Computed values

Compound; Symmetry; Functional; CIE L*; CIE 1976 a* coordinate; b* (CIELAB color); Chroma in the CIE L*a*b* colour space
hexagonal ScSe; P-6m2; DFT-r2SCAN; 63; -2; 5; 5
cubic GaPtBa; P2_13; DFT-r2SCAN; 73; -8; 3; 9
rhombohedral Y8PSe4S3; R-3m; DFT-r2SCAN; 77; 3; 49; 49
orthorhombic Rh7Ru5; Cmmm; DFT-r2SCAN; 92; 0.00; 2; 2
monoclinic Pt2NiTe4; C2/m; DFT-r2SCAN; 81; 2; 9; 9
orthorhombic Ir5Cr2V; Immm; DFT-r2SCAN; 84; 0.00; -1; 1
Sc4Pd2Zn5; P2/m; DFT-r2SCAN; 79; 5; 9; 10
Mg5Ag4; P63/mcm; DFT-r2SCAN; 92; 0.00; 2; 2
La4Pd3Sn; Pmm2; DFT-r2SCAN; 75; 0.00; 5; 5
cubic Sn3Ca; Pm-3m; DFT-r2SCAN; 94; -1; 3; 3
clathrate-II Na2RbGe17; -; DFT-r2SCAN; 69; -4; -8; 9
hexagonal Ga3AuPt2Mg3; P-62m; DFT-r2SCAN; 90; -4; 8; 9
orthorhombic RbCH4; Pnma; r2SCAN+rVV10; 84; 0.00; 57; 57
tetragonal Ag2Mg4Ba; P4_2/mnm; DFT-r2SCAN; 88; -3; -1; 3
monoclinic V2KTeO8; C2/m; DFT-r2SCAN; 36; 1; -14; 14
tetragonal AlNb3Ti4; P4/mmm; DFT-r2SCAN; 81; 2; 9; 9
tetragonal MnMo4V5; P4/mmm; DFT-r2SCAN; 81; -1; 3; 3
ScPd2; C2/m; DFT-r2SCAN; 75; 1; 1; 2
Sc2ZrAg; P4/mmm; DFT-r2SCAN; 80; 0.00; 5; 5
orthorhombic Sn3WNb12; Pmmm; DFT-r2SCAN; 81; 2; 4; 4
tetragonal GaCoSr2N; P4/mmm; DFT-r2SCAN; 69; -4; -1; 4
tetragonal InPt4Sc5; P4/mmm; DFT-r2SCAN; 73; 2; 21; 21
orthorhombic RuNb5Ti2; Pbam; DFT-r2SCAN; 82; -1; 3; 3
tetragonal Ga2AuPtLa; P4/nmm; DFT-r2SCAN; 80; -1; 13; 13